First-principles data

compound  symmetry  system  theory  remark  result
Na4MgTeO6  C2  Sb on Te's site  r²SCAN with HSE06 band edges  further charges may be stable  transition level above valence band (0/-1) 2.01 eV; transition level below conduction band (0/-1) 2.60 eV
CsK$_2$Sb  Fm$\bar{3}$m, #225  K$_{\mathrm{i}}$ defect  r²SCAN+rVV10 with HSE06 band edges  -  transition level above valence band (+1/0) 1.76 eV; transition level below conduction band (+1/0) 0.01 eV
AlN  -  Ca$_{\mathrm{Al}}$–V$_{\mathrm{Al}}$  r2SCAN  Ca_Al–v_Al(-4) may not be converged; Ca_Al–v_Al can rearrange into a lower defect  transition level above valence band (-3/-4) 2.73 eV
SSe$_3$Sr$_4$  R$\bar{3}$m, #166  N$_{\mathrm{S}}$ defect  HSE06  -  transition level above valence band (0/-1) 1.54 eV; transition level below conduction band (0/-1) 1.55 eV
Cu2MoO4  Fddd  interstitial O  HSE06  further charges may be stable  transition level above valence band (0/-1) 0.10 eV; transition level below conduction band (0/-1) 2.44 eV; transition level above valence band (-1/-2) 1.70 eV; transition level below conduction band (-1/-2) 0.84 eV
BaF$_6$Sr$_2$  I4/mmm, #139  S$_{\mathrm{F}}$ defect, 4d position, fractional coordinates 0, 0.5, 0.25  r²SCAN with HSE06 band edges  further charges may be stable  transition level above valence band (0/-1) 4.83 eV; transition level below conduction band (0/-1) 3.84 eV
AgHg2GaS4  I-42m  Ga vacancy  r²SCAN with HSE06 band edges  further charges may be stable  transition level above valence band (+3/+1) 0.58 eV; transition level below conduction band (+3/+1) 0.61 eV; transition level above valence band (+1/-1) 0.81 eV; transition level below conduction band (+1/-1) 0.37 eV; transition level above valence band (-1/-3) 1.12 eV; transition level below conduction band (-1/-3) 0.07 eV
sulvanite-type Cu3VTe4  -  Sm on Cu's site  r²SCAN+rVV10 with HSE06 band edges  4f levels left out  transition level above valence band (+2/+1) 0.13 eV; transition level below conduction band (+2/+1) 0.97 eV; transition level above valence band (+1/0) 0.58 eV; transition level below conduction band (+1/0) 0.52 eV; transition level above valence band (0/-1) 0.83 eV; transition level below conduction band (0/-1) 0.27 eV